Computed values

Within self-consistent phonons (a learned potential corrected by PBEsol, on DFT's structure as the potential relaxed it when warm), CsRbNa2(O2)2 (P-3m1, trigonal) (temperature: 300) is found to have a vibrational free energy at 300 K by SCPH in a potential corrected to PBEsol of -11.9 meV per atom, a vibrational entropy at 300 K by SCPH in a potential corrected to PBEsol of 255.2 J/(mol K) and a temperature from which it is stable by SCPH in a potential corrected to PBEsol of 0.0 K.